According to r2SCAN meta-GGA, TiCr2S4 (C2/m) has an elastic stiffness constant C44 of 57.0 GPa, an elastic stiffness constant C55 of 57.1 GPa, an elastic stiffness constant C66 of 52.7 GPa, an elastic stiffness constant C15 of -5.0 GPa, an elastic stiffness constant C25 of 1.8 GPa and an elastic stiffness constant C35 of 13.9 GPa.
According to r2SCAN meta-GGA, CuBi5S8 (C2) (at 300 K) has a lattice heat conductivity of 1.2 W/(m K), an isotopically pure κ_ph of 1.2 W/(m K), a lattice thermal conductivity including grain-boundary scattering (100 nm grains) of 0.98 W/(m K), a thermal diffusivity due to phonons of 0.76 mm²/s, a volumetric heat capacity at constant volume of 1.58 MJ/(m³ K) and an anharmonic phonon line width in % of frequency (heat-capacity-weighted average) of 6.6.
At the r2SCAN+U level, CoNiO3 (P-1) shows a formation energy relative to the convex hull of 67 meV atom⁻¹ and a ρ_calc of 6.02 g/cm^3.
At the r2SCAN meta-GGA level, a (100)-oriented Sn3Zn4MgSr2 surface (P-4m2) (outermost layer SrMgZn2Sn, subsurface SrZn2Sn2 and, on the other side, outermost layer SrZn2Sn2, subsurface SrMgZn2Sn) shows an average surface energy of the two slab faces of 0.78 J/m^2 and an average isotropic surface stress (positive = tensile) of 1.1 N/m.
At the r2SCAN shifted to the HSE06 gap level, TaGaCa2O6 (C2/m) shows a direct optical absorption onset E_onset at 1 μm⁻¹ of 6.16 eV, a calculated energy difference ΔE (absorption onset minus band gap) of 0.44 eV, a direct optical absorption onset E_onset at 10 μm⁻¹ of 6.35 eV, an α at 589 nm (direct transitions only) of 0.00 per μm and an ideal solar cell efficiency for a 0.5 μm thick absorber with direct absorption only of 0.0 %.
According to r2SCAN+rVV10, Nb3WS7Te (Pm) (-1.2% biaxial strain in the (001) plane) has an electronic density of states near the Fermi level (within about 0.4 eV) of 0.556 states/eV per atom, a ΔE vs. the undeformed cell of 4.748 meV atom⁻¹ and an average in-plane stress (σ_xx + σ_yy)/2 (tensile > 0) of -3.012 GPa.
At the r2SCAN+rVV10 level, arsenic telluride (201) with a copper aluminum disulfide (110) overlayer shows an ideal work of separation (W_sep) of 0.268 J/m^2, a minimum interfacial distance of 2.70 Å and an interface dipole of 1.08 eV.
According to r2SCAN+rVV10, C13H14BrNO3 (C2) has a calculated VBM–CBM gap of 4.4 eV.
According to r2SCAN meta-GGA, Ti2NaGe2NOF18 (P21) has a formation energy of -2.8 eV/atom.
At the r2SCAN meta-GGA level, the Pd 3d core level of PdBaF4 (I4/mcm) (reference: palladium, in space group 225) shows an initial-state BE shift of -0.53 eV.
According to r2SCAN+rVV10, amorphous Si14Ge5Se81 (remark: a learned potential made the glass; this method failed its lab check; its conductivities tend to be low) has a vibrational thermal conductivity at 100 K in the Allen–Feldman model of 0.112 W/(m K), a vibrational thermal conductivity at 150 K in the Allen–Feldman model of 0.118 W/(m K), a vibrational thermal conductivity at 200 K in the Allen–Feldman model of 0.121 W/(m K), a vibrational thermal conductivity at 250 K in the Allen–Feldman model of 0.123 W/(m K), a vibrational thermal conductivity at 400 K in the Allen–Feldman model of 0.125 W/(m K) and a vibrational thermal conductivity at 500 K in the Allen–Feldman model of 0.126 W/(m K).
According to r2SCAN+rVV10, C6H7AgN2O2S (P21/c) has a ⟨V_Bader⟩(Ag) of 21.4 Å^3, a ⟨V_Bader⟩(C) of 9.8 Å^3, a ⟨V_Bader⟩(O) of 17.9 Å^3, a ⟨V_Bader⟩(N) of 12.8 Å^3, a ⟨V_Bader⟩(H) of 6.0 Å^3 and a ⟨V_Bader⟩(S) of 5.5 Å^3.
According to r2SCAN meta-GGA, C14 Os2Pr has a width of the energy range where the principal components of Re ε differ in sign of 0.00 eV and a mean imaginary dielectric constant ε₂ due to interband transitions at wavelengths of 800 to 2500 nm of 54.
According to r2SCAN+rVV10, PtRb2Se2 (Immm) has a root mean square displacement (RMSD) of Se along the crystallographic a axis at 298 K of 0.091 Å, an rms vibrational amplitude of Se in the b direction at 298 K of 0.087 Å and a u_rms of Se along c at 298 K of 0.141 Å.
At the r2SCAN meta-GGA level, Cu4PdLa (F-43m) shows a modulus of rigidity (G) of 39.3 GPa, a Young's modulus of 106 GPa, a Poisson's coefficient ν of 0.35, a ρ_calc of 8.99 g/cm^3, a bulk modulus of elasticity of 115 GPa and a universal anisotropy index (5G_V/G_R + K_V/K_R − 6) of 0.00.
At the r2SCAN+rVV10 with HSE06 band edges level, a Hf-site vacancy (V_{Hf}) in 1T-HfSe2 shows a zero-phonon line (ZPL) for hole capture at q = -1 of 0.65 eV, a lattice relaxation energy for hole capture by the -1 charge state of 0.79 eV, a ⟨ħω⟩ (h⁺ capture, initial q = -1) of 4 meV, a HR factor S, lower limit (h⁺ capture, charge state -1) of 202.0 and a ΔE_b (classical, nonradiative hole capture, q = -1) of 0.01 eV.
At the r2SCAN meta-GGA level, Th2Al (I4/mcm) shows a g(E_F) of 0.95 per eV per atom.
At the r2SCAN meta-GGA level, Zn12Pd5La2 (R-3m) shows a ⟨V_Bader⟩(La) of 22.4 Å^3, a ⟨V_Bader⟩(Pd) of 17.6 Å^3 and a ⟨V_Bader⟩(Zn) of 15.4 Å^3.
According to r2SCAN+rVV10 with HSE06 band edges, the ruthenium aluminide (110)–yttrium orthoaluminate (100) interface has an E_c − E_F at the interface of 3.05 eV.
At the r2SCAN meta-GGA level, Ti3Mo2Pt (P4/mmm) shows a zz component of the Mo electric-field-gradient tensor in its principal axis system of 3.52 ×10²¹ V/m², a Mo quadrupolar asymmetry parameter η_Q of 0.00, an absolute value of the nuclear quadrupole coupling constant of molybdenum of 1.87 MHz and a highest Mo NQR frequency of 0.562 MHz.
At the HSE06 hybrid DFT level, RbSbSeTe (R3m) (remark: doubtful) shows a hole eff. mass (directional harmonic avg.) of 0.754 m0.
At the r2SCAN meta-GGA level, NiRh2Pt5 (Fmmm) shows an elastic stiffness constant C11 of 411 GPa, an elastic stiffness constant C12 of 190 GPa, an elastic stiffness constant C13 of 137 GPa, an elastic stiffness constant C22 of 338 GPa, an elastic stiffness constant C23 of 190 GPa and an elastic stiffness constant C33 of 398 GPa.
At the r2SCAN meta-GGA level, A-type Gd2O3 shows an electron density-of-states effective mass of 3.3 m0, a CB effective density of states at 300 K of 1.5e+20 per cm³, a separation between the lowest conduction band and the next one of the same spin of 0.21 eV, a hole effective mass m_h* of 1.9 m0, a hole DOS effective mass of 2.1 m0 and an effective density of states at the valence band edge at 300 K of 7.5e+19 per cm³.
At the r2SCAN meta-GGA level, Pt2Pd6Nb (C2/m) shows a number of 4d electrons per niobium atom in filled states of 3.9, a normalized first moment of the occupied Nb 4d projected density of states about E_F of -3.46 eV, a number of 4d electrons per palladium atom in filled states of 9.3, a normalized first moment of the occupied Pd 4d projected density of states about E_F of -2.84 eV, a number of 5d electrons per platinum atom in filled states of 8.9 and a normalized first moment of the occupied Pt 5d projected density of states about E_F of -3.30 eV.
According to r2SCAN meta-GGA, Zn9Cu3Sc (C2/m) has a formation energy of -0.2 eV/atom.
At the r2SCAN meta-GGA level, Sc2In4O9 (P-3c1) shows a m_e* of 0.33 m0.
According to HSE06 hybrid DFT, C3H3O2Br (Cmc21) has a calculated VBM–CBM gap of 4.0 eV.
At the r2SCAN meta-GGA level, AgPt5Sc6 (Immm) (remark: metallic, and in good metals electrons carry most of the heat) shows a B/G of 3.68, a P-wave velocity V_P of 4.27 km s⁻¹, a transverse wave speed c_T of 1.91 km s⁻¹, a Debye sound velocity v_D of 2.15 km s⁻¹, a θ_D of 244 K and a minimum phonon thermal conductivity of 0.65 W/(m K).
According to r2SCAN shifted to the HSE06 gap, CeNa2Rb2O4 (C2/m) has a direct optical absorption onset E_onset at 1 μm⁻¹ of 3.92 eV, a calculated energy difference ΔE (absorption onset minus band gap) of 0.23 eV, a direct optical absorption onset E_onset at 10 μm⁻¹ of 4.10 eV, an α at 589 nm (direct transitions only) of 0.00 per μm and an ideal solar cell efficiency for a 0.5 μm thick absorber with direct absorption only of 0.1 %.
According to DFT (PBEsol), Cu4CoCdO6 (Pmm2) (remark: not the ground state; doubtful) has a cell parameter a of 3.887 Å, a unit-cell parameter c of 3.424 Å and an average nearest-neighbor distance at the 6-coordinate Co site of 2.172 Å.
According to r2SCAN+rVV10, SrB2Se6 (Cmc21) has a bulk modulus of 28 GPa.
At the r2SCAN+SOC level, SnNaP (P63mc) (remark: The undoped crystal's own electrons and holes change the coefficient by 10 μV/K or more up to 10¹⁹ per cm³ at 900 K, and the second set's often at heavier doping and lower temperature too. Those values hang on the gap, and on giving electrons and holes the same relaxation time. r2SCAN usually makes a gap too narrow. HSE06 gives these bands a gap of 1.04 eV) shows a Seebeck coefficient S_a of the undoped material at 600 K of -713 μV K⁻¹, a Seebeck coefficient S_a of the undoped material at 900 K of -500 μV K⁻¹, an intrinsic Seebeck coefficient along the c axis at 600 K of 420 μV K⁻¹ and an intrinsic Seebeck coefficient along the c axis at 900 K of 291 μV K⁻¹.